Simulation summary

We ran DFT-r2SCAN on tetragonal YbRu$_2$Ge$_2$ (space group I4/mmm, No. 139) and found that its ħω_p is 2.63 eV, its rms electron group velocity at E$_F$ is 1.95 ×10⁵ m/s, its ρ$_{0λ}$ product is 18.3 ×10⁻¹⁶ Ω m², its plasma frequency along the direction where it is lowest is 1.97 eV, its largest principal plasma frequency is 2.91 eV and its ρλ along the most favorable axis is 15.9 ×10⁻¹⁶ Ω m². We ran r2SCAN+rVV10 on monoclinic FrRbO$_2$ (space group C2/c, No. 15) and found that its energy separation ΔE to the next valence band is 0.09 eV. We ran HISS+SOC on trigonal ordered Ta$_{0.5}$Nb$_{0.5}$SiC$_2$ (space group P3m1, No. 156) and found that its theoretical bandgap energy is 0.0 eV. When B–N–H glass (40 at.% B, 29 at.% N and 31 at.% H, 2.009 g/cm3) is calculated with r2SCAN+rVV10 (remark: a learned potential made the glass; this method failed its lab check; its conductivities tend to be low), the thermal conductivity at 100 K from Allen-Feldman theory is 0.381 W/m·K, the thermal conductivity at 150 K from Allen-Feldman theory is 0.615 W/m·K, the thermal conductivity at 200 K from Allen-Feldman theory is 0.827 W/m·K, the thermal conductivity at 250 K from Allen-Feldman theory is 1.01 W/m·K, the thermal conductivity at 400 K from Allen-Feldman theory is 1.40 W/m·K and the thermal conductivity at 500 K from Allen-Feldman theory is 1.56 W/m·K.